Simulation summary

r2SCAN run on In2AlSb3 in I4/mmm, +1.5% uniaxial strain along [110] finished: mean transverse normal strain = -0.328 %
r2SCAN run on TiTa2Mo5 in I4/mmm, +0.8% uniaxial strain along [110] finished: mean transverse normal strain = -0.301 %
r2SCAN run on C40 chromium disilicide, +1% [0001] uniaxial strain finished: mean transverse normal strain = -0.213 %